crystal, space group, theory, result
Sr4Po3S, No. 221, r2SCAN, unit cell volume 299.1 Å³; number of formula units Z 1
Mg14CuCoO16, P4/mmm, PBEsol, volume of the conventional unit cell 297.5 Å³; number of formula units Z 1; volume per atom 9.296 Å³
RuCoNiSi6, No. 44, MACE-MPA-0 (machine-learned potential), cell volume V 249.7 Å³; number of atoms in the cell 18
LiSr2AgP2, No. 187, PET-OMat-S (machine-learned potential), cell volume V (6 atoms) 138.6 Å³; volume per atom 23.10 Å³